{"compound": "BaCaO₂", "space_group": "P-6m2, no. 187", "method": "DFT-PBEsol", "unit cell volume [Å³]": 67.56, "number of atoms in the cell": 4}
{"compound": "Li₃AgC₄", "space_group": "C2/m, no. 12", "method": "DFT-r2SCAN", "unit cell volume [Å³]": 224.8, "number of formula units Z": 2}
{"compound": "strontium metatantalate (SrTa₂O₆)", "space_group": "Pnma, no. 62", "method": "DFT-PBEsol", "unit cell volume [Å³]": 470.5, "number of atoms in the cell": 36}
{"compound": "Au₅Zn", "space_group": "P-62m, no. 189", "method": "DFT-r2SCAN", "unit cell volume [Å³]": 102.2, "number of atoms in the cell": 6}